First-principles data

Task: estimate the r²SCAN result for MgCdHg₃S₅ (No. 160) (-3% biaxial strain in the (10-10) plane).
Answer: frequency of the lowest Γ-point optical mode (negative values denote imaginary frequencies) 15.72 1/cm

Q: What does PET-OMAD-S (machine-learned potential) give for Ti₂Cr (No. 63) (at 2 GPa)?
A: The frequency of the lowest Γ-point optical mode (negative values denote imaginary frequencies) is 127.2 1/cm.